- monoclinic AgCuO2 (P2_1/c): DFT (PBEsol) volume of the unit cell (8 atoms) 91.06 Å³
- HfIn2 (Cmmm): r2SCAN meta-GGA conventional cell volume 261.0 Å³, number of atoms in the cell 12
- rhombohedral ErSe2Tl (R-3m): DFT (PBEsol) volume of the unit cell (hexagonal axes) 328.1 Å³, number of formula units Z 3, volume per atom 27.34 Å³
- triclinic Bi8Rh5 (P-1): r2SCAN+rVV10 unit cell volume 310.6 Å³, number of formula units Z 1
- D022-Ga3Ti: DFT (PBE) conventional cell volume (8 atoms) 128.0 Å³
- trigonal PbSe2Sn2Te (P3m1): HSE06 hybrid DFT unit-cell volume (Z = 1) 178.7 Å³, volume per atom 29.78 Å³
- CaRhAs (P213): DFT-LDA unit-cell volume 246.5 Å³, number of atoms in the cell 12
- ZrNi3 (P63/mmc): r2SCAN meta-GGA cell volume (16 atoms) 205.0 Å³
- tetragonal BaCrNa2O5 (I4/mcm): r2SCAN meta-GGA unit cell volume 532.4 Å³, number of atoms in the cell 36, volume per atom 14.79 Å³
- Hf3ZrC4 (Pm-3m): DFT (PBEsol) unit-cell volume 98.70 Å³, number of formula units Z 1, volume per atom 12.34 Å³
- monoclinic AsGa2In2P2Sb (C2): r2SCAN meta-GGA unit-cell volume 409.2 Å³, number of atoms in the cell 16
- diamond (C): LAK conventional cell volume 45.77 Å³, number of atoms in the cell 8, volume per atom 5.722 Å³
- orthorhombic AlMnSi (Fdd2): r2SCAN meta-GGA conventional cell volume 296.6 Å³, number of formula units Z 8
- monoclinic CoNi3Pt2 (C2/m): DFT (PBE) unit cell volume 152.8 Å³, number of atoms in the cell 12
- cubic HfO4Ti (F-43m): MACE-MPA-0 (machine-learned potential) unit cell volume 665.1 Å³, number of atoms in the cell 24
- orthorhombic CaNiSn2 (Cmcm): r2SCAN meta-GGA unit cell volume 347.2 Å³, number of atoms in the cell 16
- orthorhombic CrF2O2Si (Cmcm): r2SCAN+rVV10 unit-cell volume (Z = 4) 302.9 Å³, volume per atom 12.62 Å³
- tetragonal AgVZn6 (P4/mmm): r2SCAN meta-GGA volume of the unit cell (Z = 1) 114.4 Å³
- w-AsB: revPBE+D3(BJ) volume of the conventional unit cell (4 atoms) 53.51 Å³, volume per atom 13.38 Å³
- tetragonal CoNb5 (P4/mmm): DFT (PBEsol) conventional cell volume (6 atoms) 97.69 Å³
- tetragonal Pd5Zn4Zr (P4/mmm): r2SCAN meta-GGA unit cell volume (Z = 1) 147.5 Å³
- hexagonal MoRuSi (P-6m2): mBEEF unit cell volume (Z = 1) 40.81 Å³
- rhombohedral H4ScTi (R-3m): rev-vdW-DF2 unit cell volume (hexagonal axes, 18 atoms) 143.3 Å³, volume per atom 7.960 Å³
- cubic GaSe8V4: vdW-DF-cx unit-cell volume 1029 Å³, number of formula units Z 4